DFT results

formula, symmetry, case, functional, remark, result
YSc3O6, "Ia-3, no. 206", nitrogen-on-oxygen substitution, r2SCAN with HSE06 band edges, further charges may be stable, zero-phonon line for electron capture in charge state 0 3.25 eV
Mg2Al2Se5, "P-3m1, no. 164", aluminum monovacancy, r2SCAN+rVV10 with HSE06 band edges, -, 0–0 transition energy for hole capture starting from charge state -3 1.07 eV; lattice relaxation energy for hole capture by the -3 charge state 0.26 eV; mean phonon energy Eph for capture of a hole by the -3 charge state 28 meV; lower bound on the Huang–Rhys factor S for hole capture in charge state -3 9.3; classical barrier for nonradiative hole capture in charge state -3 0.64 eV; emission peak energy for radiative hole capture in charge state -3 0.82 eV
BaAg2MgV2O8, "P-3, no. 147", "nitrogen-on-oxygen substitution, Wyckoff site 6g, x = 0.09, y = 0.33, z = 0.68", r2SCAN with HSE06 band edges, -, "zero-phonon line for electron capture in charge state 0 2.76 eV; relaxation energy E_rel (electron capture, initial charge 0) 0.75 eV; mean phonon energy Eph for capture of an electron by the 0 charge state 61 meV; peak emission energy Eem for electron capture at charge 0 (if radiative) 2.01 eV; PL FWHM (300 K, electron capture, initial charge 0) 0.55 eV"
α-vanadium pentoxide, "Pmmn, no. 59", "fluorine-on-oxygen substitution, site multiplicity 4, Wyckoff letter e, coordinates 0.25 0.1 0.49", HSE06, -, 0–0 transition energy for hole capture starting from charge state 0 2.13 eV; lattice relaxation energy for hole capture by the 0 charge state 0.88 eV; mean phonon energy Eph for capture of a hole by the 0 charge state 96 meV; lower bound on the Huang–Rhys factor S for hole capture in charge state 0 9.2; classical barrier for nonradiative hole capture in charge state 0 0.45 eV; emission peak energy for radiative hole capture in charge state 0 1.26 eV
InAl3As4, P-43m, As on Al's site, HSE06, -, "zero-phonon line for electron capture in charge state +1 1.14 eV; relaxation energy E_rel (electron capture, initial charge +1) 0.16 eV; mean phonon energy Eph for capture of an electron by the +1 charge state 31 meV; lower bound on the HR factor for electron capture at charge +1 5.1; classical activation energy for non-radiative electron capture by a centre of charge +1 1.56 eV; peak emission energy Eem for electron capture at charge +1 (if radiative) 0.99 eV"
Sr2ZnS3, "Pnma, no. 62", "sulfur monovacancy, direct coordinates 0.37 0.25 0.57, Wyckoff symbol 4c", r2SCAN with HSE06 band edges, further charges may be stable, 0–0 transition energy for hole capture starting from charge state +1 1.76 eV; lattice relaxation energy for hole capture by the +1 charge state 1.14 eV; mean phonon energy Eph for capture of a hole by the +1 charge state 21 meV; lower bound on the Huang–Rhys factor S for hole capture in charge state +1 53.7; classical barrier for nonradiative hole capture in charge state +1 0.09 eV; emission peak energy for radiative hole capture in charge state +1 0.62 eV
Ba2WO5, Pnma, "O vacancy, site 4a at 0 0 0", r2SCAN with HSE06 band edges, further charges may be stable, 0–0 transition energy for hole capture starting from charge state +1 3.45 eV; lattice relaxation energy for hole capture by the +1 charge state 1.19 eV; mean phonon energy Eph for capture of a hole by the +1 charge state 63 meV; lower bound on the Huang–Rhys factor S for hole capture in charge state +1 19.0; classical barrier for nonradiative hole capture in charge state +1 1.07 eV; emission peak energy for radiative hole capture in charge state +1 2.26 eV
M'-lutetium tantalate, "P2/c, no. 13", lutetium monovacancy, r2SCAN with HSE06 band edges, further charges may be stable, "zero-phonon line for electron capture in charge state -2 4.18 eV; relaxation energy E_rel (electron capture, initial charge -2) 1.44 eV; mean phonon energy Eph for capture of an electron by the -2 charge state 57 meV; lower bound on the HR factor for electron capture at charge -2 25.2; classical activation energy for non-radiative electron capture by a centre of charge -2 1.30 eV; peak emission energy Eem for electron capture at charge -2 (if radiative) 2.74 eV"
melilite-type barium magnesium disilicate, -, potassium-on-barium substitution, r2SCAN with HSE06 band edges, further charges may be stable, "zero-phonon line for electron capture in charge state 0 4.71 eV; relaxation energy E_rel (electron capture, initial charge 0) 1.21 eV; mean phonon energy Eph for capture of an electron by the 0 charge state 73 meV; lower bound on the HR factor for electron capture at charge 0 16.7; classical activation energy for non-radiative electron capture by a centre of charge 0 2.53 eV; peak emission energy Eem for electron capture at charge 0 (if radiative) 3.50 eV"
Sr2InTaO6, "P2_1/c, no. 14", titanium-on-tantalum substitution, r2SCAN with HSE06 band edges, further charges may be stable, "zero-phonon line for electron capture in charge state 0 4.66 eV; relaxation energy E_rel (electron capture, initial charge 0) 1.03 eV; mean phonon energy Eph for capture of an electron by the 0 charge state 54 meV; lower bound on the HR factor for electron capture at charge 0 19.2; classical activation energy for non-radiative electron capture by a centre of charge 0 3.18 eV; peak emission energy Eem for electron capture at charge 0 (if radiative) 3.63 eV"
Mg3Al14O24, Cm, "N on O's site, site 2a at 0.92 0 0.3", r2SCAN with HSE06 band edges, -, "zero-phonon line for electron capture in charge state 0 4.71 eV; relaxation energy E_rel (electron capture, initial charge 0) 1.51 eV; mean phonon energy Eph for capture of an electron by the 0 charge state 80 meV; lower bound on the HR factor for electron capture at charge 0 18.8; peak emission energy Eem for electron capture at charge 0 (if radiative) 3.20 eV"
Hf3O3N2, "Cm, no. 8", "chlorine-on-oxygen substitution, Wyckoff position 2a (0.91, 0, 0.82)", r2SCAN with HSE06 band edges, -, 0–0 transition energy for hole capture starting from charge state 0 3.34 eV; lattice relaxation energy for hole capture by the 0 charge state 1.01 eV; mean phonon energy Eph for capture of a hole by the 0 charge state 47 meV; lower bound on the Huang–Rhys factor S for hole capture in charge state 0 21.5; emission peak energy for radiative hole capture in charge state 0 2.33 eV